{"formula": "orthorhombic calcium metagermanate perovskite", "case": "calcium self-interstitial (Caᵢ), growth conditions most conducive to defect formation", "xc": "r²SCAN with HSE06 band edges", "remark": "further charges may be stable", "ΔEf(q = +1) with the Fermi energy at the VBM [eV]": 5.13, "ΔEf(q = 0) with the Fermi energy at the VBM [eV]": 9.00}
{"formula": "zinc-blende GaAs", "sg": "F-43m", "case": "Te on As's site, in the growth that favours it most", "xc": "r²SCAN with HSE06 band edges", "remark": "further charges may be stable", "ΔEf(q = +1) with the Fermi energy at the VBM [eV]": -0.20, "ΔEf(q = 0) with the Fermi energy at the VBM [eV]": 1.14}
{"formula": "Tb₃CuSnS₇", "sg": "No. 173", "case": "substitutional zirconium on the terbium site (Zr_Tb), growth conditions most conducive to defect formation", "xc": "r²SCAN with HSE06 band edges", "ΔEf(q = +1) with the Fermi energy at the VBM [eV]": -0.31}
{"formula": "CdAlAsSe", "sg": "No. 160", "case": "vacancy on the cadmium sublattice (V_Cd), growth conditions most conducive to defect formation", "xc": "r²SCAN+rVV10 with HSE06 band edges", "remark": "further charges may be stable", "ΔEf(q = -1) with the Fermi energy at the VBM [eV]": 2.51, "ΔEf(q = -2) with the Fermi energy at the VBM [eV]": 3.74}